DFT results

BeCdGe2P4 (I-4); hybrid DFT (HSE06); unit cell volume (Z = 2): 317.8 Å³
SSeZn<sub>2</sub> (Cm); hybrid DFT (HSE06); unit cell volume: 344.6 Å³; number of formula units Z: 4; volume per atom: 21.54 Å³
Mo<sub>3</sub>Ta<sub>2</sub>NbC<sub>6</sub> (molybdenum tantalum niobium carbide) (P-3m1); DFT (PBEsol); unit cell volume (12 atoms): 126.7 Å³
BaLaNO (R3m); DFT (r2SCAN); unit cell volume (hexagonal axes): 239.4 Å³; number of formula units Z: 3; volume per atom: 19.95 Å³
SrV<sub>2</sub>O<sub>4</sub> (strontium vanadium oxide) (C222<sub>1</sub>); r²SCAN+U; unit cell volume (28 atoms): 316.1 Å³
NiPdAuZn (F-43m); DFT (r2SCAN); unit cell volume: 223.4 Å³; number of formula units Z: 4
Na<sub>4</sub>Fe<sub>3</sub>O<sub>6</sub> (sodium iron oxide) (C2/m); PBE+U; unit cell volume: 381.4 Å³; number of formula units Z: 2
Cs2KMnF6 (Fm-3m); HSE06+D3; unit cell volume: 727.6 Å³; number of formula units Z: 4; volume per atom: 18.19 Å³